SrMn3(P2O7)2 (space group P21/c), at 300 K by r²SCAN+U => lattice thermal conductivity 2.4 W/(m K), isotopically pure lattice thermal conductivity 2.4 W/(m K), lattice thermal conductivity in 100 nm grains 1.9 W/(m K), lattice thermal diffusivity 1.0 mm²/s, isochoric heat capacity 2.27 MJ/(m³ K), heat capacity weighted anharmonic linewidth percent of frequency 2.3
VCr₂Ga (space group Ama2), evaluated at temperature T = 600 K by DFT-r2SCAN (remark: metallic, and in good metals electrons carry most of the heat; the lattice part leaves out scattering by electrons, so may be too high) => lattice thermal conductivity (a) 9.2 W/(m K), lattice thermal conductivity (b) 7.8 W/(m K), lattice thermal conductivity (c) 7.8 W/(m K)